First-principles data

According to r2SCAN+rVV10, MnCl2 (C2/m) has a volume of the conventional unit cell of 135.0 Å³ and a number of formula units Z of 2. At the GGA-PBE level, hexagonal close-packed Rh shows a volume of the unit cell (2 atoms) of 28.41 Å³ and a volume per atom of 14.21 Å³. At the GGA-PBEsol level, Ta₂W₄Mo (R3̄m) shows a conventional cell volume (hexagonal axes) of 338.1 Å³ and a number of atoms in the cell of 21. At the r2SCAN+D4 level, Lu₂Mo₃O₁₂ (Fmm2) shows a unit cell volume of 1064 Å³, a number of formula units Z of 4 and a volume per atom of 15.64 Å³. At the r2SCAN+rVV10 level, Sr₂P₂Se₆ (P2₁/c) shows a cell volume V (20 atoms) of 533.6 Å³ and a volume per atom of 26.68 Å³. At the BEEF-vdW level, S (C2221) shows a unit cell volume (8 atoms) of 246.7 Å³. According to optB88-vdW, Tl₂O (R3̄m) has a unit cell volume (hexagonal axes) of 429.8 Å³ and a number of formula units Z of 6. At the GGA-PBE level, SnSi3 (Fmm2) shows a conventional cell volume of 404.0 Å³ and a number of formula units Z of 4. According to vdW-DF2, SnS₂ (Pnnm) has a unit cell volume (6 atoms) of 175.7 Å³. At the r2SCAN+rVV10 level, cubic BaF2 (Fm-3m) shows a cell volume of 234.1 Å³ and a number of atoms in the cell of 12. According to SevenNet-0 (machine-learned potential), Y₄Ge₂SeS (R3m) has a unit-cell volume (hexagonal axes, 48 atoms) of 1168 Å³ and a volume per atom of 24.33 Å³. According to r²SCAN, La₃Pd₃Au (C2/m) has a volume of the unit cell of 689.4 Å³, a number of formula units Z of 4 and a volume per atom of 24.62 Å³. According to r²SCAN, Sr₂TiMoO₆ (P4/mmm) has a volume of the unit cell of 122.2 Å³ and a number of atoms in the cell of 10. At the r²SCAN level, gamma-MoC shows a cell volume of 20.68 Å³ and a number of atoms in the cell of 2. At the r²SCAN level, LaTh3Zn2 (Fmm2) shows a unit cell volume of 653.3 Å³ and a number of formula units Z of 4. At the HSE06+D3 level, CdS (R3̄m) shows a volume of the conventional unit cell (hexagonal axes, Z = 6) of 304.3 Å³. According to r²SCAN, Pd₁₂CuZn₃ (P4/mmm) has a unit cell volume of 230.6 Å³ and a number of atoms in the cell of 16. At the r²SCAN level, La₂ONCl (C2/m) shows a volume of the conventional unit cell of 439.8 Å³, a number of atoms in the cell of 20 and a volume per atom of 21.99 Å³. According to r2SCAN+rVV10, KCa₁₁Sb₆ (I4/mmm) has a unit cell volume of 2311 Å³ and a number of atoms in the cell of 72. According to r²SCAN, argyrodite-type Ag₇TaS₆ (Pc) has a cell volume V of 598.9 Å³, a number of formula units Z of 2 and a volume per atom of 21.39 Å³. At the GGA-PBEsol level, ordered Mg₀.₅Zn₀.₅Se (Cm) shows a unit cell volume of 388.0 Å³ and a number of atoms in the cell of 16. According to r²SCAN, Ta₂Fe₃Ge (P6₃/mmc) has a unit cell volume of 163.6 Å³ and a number of formula units Z of 2. At the r2SCAN+D4 level, rock-salt NaF (Fm3̄m) shows a conventional cell volume (8 atoms) of 96.48 Å³. According to MACE-MPA-0+D3(BJ) (machine-learned potential), Ti₂GeO₆ (C2) has a cell volume (Z = 2) of 298.6 Å³.